DFT results

- ε-Co in P4₁32, cubic, -3.6% biaxial strain in (001), no Poisson relaxation: PBEsol+DMFT electronic specific-heat coefficient γ 13.16 mJ/(mol K²); vs experiment: unstrained Co (P63/mmc): Sommerfeld coefficient = 4.73 mJ/(mol K²) (low-temperature specific heat)